[derived from harmonic phonons (r²SCAN+U, with PBEsol+U's Born charges)] Li₂CrO₃ (C2/c, #15): C_V/V (r2SCAN+U, harmonic, T = 298 K) = 2.99 MJ/(m³·K)